Ca4GeAs (space group P4/mmm, #123), at the lattice parameters of Ca4SnAs
functional: PBEsol
c-axis resistivity–mean free path product: 26.23 10⁻¹⁶ Ω m²